r2SCAN meta-GGA predicts that ZnAgYCa (space group P4mm) has a calcium electric field gradient (V_zz) of -1.05 ×10²¹ V/m², an EFG asymmetry (Ca) of 0.00, a magnitude of e²qQ/h at the Ca site of 1.04 MHz, a highest pure quadrupole resonance frequency of calcium of 0.223 MHz, an yttrium electric field gradient (V_zz) of 1.49 ×10²¹ V/m² and an EFG asymmetry (Y) of 0.00.

r2SCAN meta-GGA gives Pt6ScSb (space group P4/mmm) a scandium electric field gradient (V_zz) of 0.15 ×10²¹ V/m², an EFG asymmetry (Sc) of 0.00, a magnitude of e²qQ/h at the Sc site of 0.803 MHz, a highest pure quadrupole resonance frequency of scandium of 0.172 MHz, an antimony electric field gradient (V_zz) of 3.20 ×10²¹ V/m² and an EFG asymmetry (Sb) of 0.00.

r2SCAN meta-GGA gives GaLiK2As2 (space group Cmce) a lithium electric field gradient (V_zz) of 0.049 ×10²¹ V/m², an EFG asymmetry (Li) of 0.11, a magnitude of e²qQ/h at the Li site of 0.047 MHz, a highest pure quadrupole resonance frequency of lithium of 0.024 MHz, a gallium electric field gradient (V_zz) of 0.62 ×10²¹ V/m² and an EFG asymmetry (Ga) of 0.97.

r2SCAN meta-GGA gives RhNiGe (space group Pnma) a germanium electric field gradient (V_zz) of 3.30 ×10²¹ V/m², an EFG asymmetry (Ge) of 0.12, a magnitude of e²qQ/h at the Ge site of 15.7 MHz and a highest pure quadrupole resonance frequency of germanium of 2.61 MHz.

r2SCAN meta-GGA predicts that InNi2Ba (space group Pmma) has a barium electric field gradient (V_zz) of 2.56 ×10²¹ V/m², an EFG asymmetry (Ba) of 0.81, a magnitude of e²qQ/h at the Ba site of 14.6 MHz, a highest pure quadrupole resonance frequency of barium of 8.05 MHz, an indium electric field gradient (V_zz) of -12.5 ×10²¹ V/m² and an EFG asymmetry (In) of 0.30.

r2SCAN meta-GGA gives AlZn2AuLa (space group Imm2) a lanthanum electric field gradient (V_zz) of 8.29 ×10²¹ V/m², an EFG asymmetry (La) of 0.17, a magnitude of e²qQ/h at the La site of 41.3 MHz, a highest pure quadrupole resonance frequency of lanthanum of 8.82 MHz, an aluminum electric field gradient (V_zz) of -1.38 ×10²¹ V/m² and an EFG asymmetry (Al) of 0.46.

r2SCAN meta-GGA predicts that InZn4La2Si3 (space group P-4m2) has a lanthanum electric field gradient (V_zz) of 4.89 ×10²¹ V/m², an EFG asymmetry (La) of 0.50, a magnitude of e²qQ/h at the La site of 24.4 MHz, a highest pure quadrupole resonance frequency of lanthanum of 5.08 MHz, an indium electric field gradient (V_zz) of -15.9 ×10²¹ V/m² and an EFG asymmetry (In) of 0.00.

r2SCAN meta-GGA gives InMg2 (space group P-1) an indium electric field gradient (V_zz) of 3.26 ×10²¹ V/m², an EFG asymmetry (In) of 0.31, a magnitude of e²qQ/h at the In site of 60.9 MHz and a highest pure quadrupole resonance frequency of indium of 10.1 MHz.

r2SCAN+rVV10 gives CdAg2Rb3Cl9 (space group P-3m1) a silver electric field gradient (V_zz) of -0.25 ×10²¹ V/m², an EFG asymmetry (Ag) of 0.00, a cadmium electric field gradient (V_zz) of -0.54 ×10²¹ V/m² and an EFG asymmetry (Cd) of 0.00.

r2SCAN meta-GGA gives BiRuMg (space group I4/mmm) a magnesium electric field gradient (V_zz) of 0.20 ×10²¹ V/m², an EFG asymmetry (Mg) of 0.00, a magnitude of e²qQ/h at the Mg site of 0.961 MHz, a highest pure quadrupole resonance frequency of magnesium of 0.288 MHz, a ruthenium electric field gradient (V_zz) of -5.01 ×10²¹ V/m² and an EFG asymmetry (Ru) of 0.18.

r2SCAN+rVV10 gives C13H11F6N4P (space group P21/m) a phosphorus electric field gradient (V_zz) of -0.31 ×10²¹ V/m² and an EFG asymmetry (P) of 0.06.

r2SCAN meta-GGA gives Y4RuSn (space group C2/c) a ruthenium electric field gradient (V_zz) of -12.1 ×10²¹ V/m², an EFG asymmetry (Ru) of 0.25, a magnitude of e²qQ/h at the Ru site of 135 MHz, a highest pure quadrupole resonance frequency of ruthenium of 40.0 MHz, a tin electric field gradient (V_zz) of 14.2 ×10²¹ V/m² and an EFG asymmetry (Sn) of 0.07.

r2SCAN meta-GGA gives AgZr8 (space group I4/mmm) a silver electric field gradient (V_zz) of 8.07 ×10²¹ V/m² and an EFG asymmetry (Ag) of 0.00.

r2SCAN+U predicts that ThCe4O9 (space group I-4) has a thorium electric field gradient (V_zz) of -7.57 ×10²¹ V/m², an EFG asymmetry (Th) of 0.00, a magnitude of e²qQ/h at the Th site of 569 MHz and a highest pure quadrupole resonance frequency of thorium of 171 MHz.

r2SCAN meta-GGA predicts that Zn2AgSrF8 (space group I-4) has a silver electric field gradient (V_zz) of -30.4 ×10²¹ V/m², an EFG asymmetry (Ag) of 0.00, a strontium electric field gradient (V_zz) of -0.44 ×10²¹ V/m², an EFG asymmetry (Sr) of 0.00, a magnitude of e²qQ/h at the Sr site of 3.24 MHz and a highest pure quadrupole resonance frequency of strontium of 0.539 MHz.

r2SCAN+rVV10 gives C10H8ClN3O4 (space group P-1) a chlorine electric field gradient (V_zz) of 38.0 ×10²¹ V/m², an EFG asymmetry (Cl) of 0.08, a magnitude of e²qQ/h at the Cl site of 75.0 MHz and a highest pure quadrupole resonance frequency of chlorine of 37.5 MHz.

r2SCAN meta-GGA predicts that Al4SrSb2O12 (space group I4/m) has a strontium electric field gradient (V_zz) of 7.97 ×10²¹ V/m², an EFG asymmetry (Sr) of 0.00, a magnitude of e²qQ/h at the Sr site of 58.8 MHz, a highest pure quadrupole resonance frequency of strontium of 9.80 MHz, an aluminum electric field gradient (V_zz) of 0.78 ×10²¹ V/m² and an EFG asymmetry (Al) of 0.22.

r2SCAN meta-GGA predicts that AgPt2Pd9 (space group P4/mmm) has a silver electric field gradient (V_zz) of 0.99 ×10²¹ V/m² and an EFG asymmetry (Ag) of 0.00.

r2SCAN meta-GGA gives RuSi4P4 (space group P1) a ruthenium electric field gradient (V_zz) of 2.40 ×10²¹ V/m², an EFG asymmetry (Ru) of 0.59, a magnitude of e²qQ/h at the Ru site of 26.7 MHz and a highest pure quadrupole resonance frequency of ruthenium of 7.56 MHz.

r2SCAN meta-GGA gives Zn3CuCa4 (space group Pmm2) a copper electric field gradient (V_zz) of -3.16 ×10²¹ V/m², an EFG asymmetry (Cu) of 0.65, a magnitude of e²qQ/h at the Cu site of 16.8 MHz and a highest pure quadrupole resonance frequency of copper of 8.98 MHz.

r2SCAN+rVV10 gives AlTl2NaBr6 (space group P-3m1) a sodium electric field gradient (V_zz) of -0.35 ×10²¹ V/m², an EFG asymmetry (Na) of 0.00, a magnitude of e²qQ/h at the Na site of 0.891 MHz, a highest pure quadrupole resonance frequency of sodium of 0.446 MHz, a thallium electric field gradient (V_zz) of -0.68 ×10²¹ V/m² and an EFG asymmetry (Tl) of 0.00.

r2SCAN meta-GGA predicts that PdCo4Ta (space group F-43m) has a tantalum electric field gradient (V_zz) of 0.00 ×10²¹ V/m², a cobalt electric field gradient (V_zz) of -4.49 ×10²¹ V/m², an EFG asymmetry (Co) of 0.00, a magnitude of e²qQ/h at the Co site of 45.6 MHz, a highest pure quadrupole resonance frequency of cobalt of 9.78 MHz and a palladium electric field gradient (V_zz) of 0.00 ×10²¹ V/m².

r2SCAN+U+rVV10 predicts that Ba2MnBr6 (space group P21/c) has a barium electric field gradient (V_zz) of 3.41 ×10²¹ V/m², an EFG asymmetry (Ba) of 0.98, a magnitude of e²qQ/h at the Ba site of 19.4 MHz, a highest pure quadrupole resonance frequency of barium of 11.2 MHz, a manganese electric field gradient (V_zz) of 2.15 ×10²¹ V/m² and an EFG asymmetry (Mn) of 0.90.

r2SCAN meta-GGA gives Cu4Hf3Ge2 (space group P-62m) a hafnium electric field gradient (V_zz) of -6.77 ×10²¹ V/m², an EFG asymmetry (Hf) of 0.72, a magnitude of e²qQ/h at the Hf site of 551 MHz, a highest pure quadrupole resonance frequency of hafnium of 112 MHz, a germanium electric field gradient (V_zz) of -4.17 ×10²¹ V/m² and an EFG asymmetry (Ge) of 0.00.